Within r2SCAN+rVV10 with HSE06 band edges, tetragonal AcOBr (001)/cubic InAs (100) is found to have a valence offset (film less substrate) of -2.69 eV and a conduction offset (film less substrate) of 2.20 eV.
Co4B3 [C2/c] was studied in r2SCAN meta-GGA, where its density equals 7.72 g/cm³, its energy above competing phases equals 76 meV/atom, its cohesive energy equals 5.52 eV/atom and its states at Fermi level equals 0.23 per eV per atom.
Sc2SiSe [Cmcm] was studied in r2SCAN meta-GGA (remark: metallic, and in good metals electrons carry most of the heat), where its bulk over shear modulus equals 1.48, its longitudinal sound speed equals 6.42 km/s, its transverse sound speed equals 3.83 km/s, its mean sound speed equals 4.24 km/s, its Debye temperature equals 472 K and its minimum lattice thermal conductivity equals 1.1 W/(m K).
Within r2SCAN+rVV10, the YCuS2 (100) surface [Pnma] is found to have a surface energy of 0.81 J/m².
glassy Si-Zn-Ti-O (cation ratio Si:Zn:Ti = 64:24:12) was studied in r2SCAN meta-GGA (remark: a learned potential made the glass), where its static dielectric constant equals 6.632.
NiRh2Ir9 [P4/mmm] was studied in r2SCAN meta-GGA, where its plasma frequency equals 6.91 eV, its rms Fermi velocity equals 4.97 ×10⁵ m/s, its resistivity times mean free path equals 5.65 ×10⁻¹⁶ Ω m², its lowest plasma frequency equals 6.08 eV, its highest plasma frequency equals 7.28 eV and its resistivity times mean free path along best axis equals 5.11 ×10⁻¹⁶ Ω m².
Within r2SCAN meta-GGA, Pt4Ag3Au5 [P-62m] is found to have a net magnetic moment of 0.00 μB per atom.
Ca2Pd4GeSi3 [P-4m2] was studied in r2SCAN meta-GGA, where its nearest neighbours (Pd–Si) equals 2.42 Å, its nearest neighbours (Pd–Ge) equals 2.51 Å and its nearest neighbours (Ca–Pd) equals 3.18 Å.